Simulation summary

Task: estimate the DFT (r2SCAN) result for tetragonal HfVCu2Ge4 (P4mm).
Answer: orbital-resolved DOS at EF for Hf 5d (eV⁻¹ per Hf atom) 0.32, orbital-resolved DOS at EF for V 3d (eV⁻¹ per V atom) 0.69, orbital-resolved DOS at EF for Cu 3d (eV⁻¹ per Cu atom) 0.050, orbital-resolved DOS at EF for Ge 4s (eV⁻¹ per Ge atom) 0.010 and orbital-resolved DOS at EF for Ge 4p (eV⁻¹ per Ge atom) 0.10

Q: What does DFT (r2SCAN) give for KCoZrS3 (P21/m)?
A: The average volume per atom is 22.4 Å3/atom.

Task: estimate the DFT (r2SCAN) result for rhombohedral BaAu2Sn (R-3m).
Answer: intraband plasma frequency 5.15 eV, rms Fermi velocity ⟨v_F²⟩^(1/2) 9.05 ×10⁵ m/s, product of electrical resistivity ρ and carrier mean free path λ 17.6 ×10⁻¹⁶ Ω m², ħω_p,min 1.68 eV, largest principal plasma frequency 6.19 eV and ρλ product along the best axis 12.3 ×10⁻¹⁶ Ω m²

Task: estimate the r2SCAN with spin–orbit coupling result for tetragonal BiCuOSe (P4/nmm) (remark: The undoped crystal's own electrons and holes change the coefficient by 10 μV/K or more up to 10¹⁸ per cm³ at 300 K, up to 10²⁰ at 600 K and up to 10²⁰ at 900 K, and the second set's often at heavier doping and lower temperature too. Those values, of which some even have their sign reversed, hang on the gap, and on giving electrons and holes the same relaxation time. r2SCAN usually makes a gap too narrow. HSE06 gives these bands a gap of 0.72 eV).
Answer: intrinsic electrical conductivity in the a direction divided by the relaxation time at room temperature 0.054 ×10¹⁸ per Ω m s, intrinsic electrical conductivity in the a direction divided by the relaxation time at 600 K 1.3 ×10¹⁸ per Ω m s, intrinsic electrical conductivity in the a direction divided by the relaxation time at 900 K 4.6 ×10¹⁸ per Ω m s, undoped conductivity σ along lattice vector c divided by scattering time τ at room temperature 0.022 ×10¹⁸ per Ω m s, undoped conductivity σ along lattice vector c divided by scattering time τ at 600 K 0.35 ×10¹⁸ per Ω m s and undoped conductivity σ along lattice vector c divided by scattering time τ at 900 K 0.90 ×10¹⁸ per Ω m s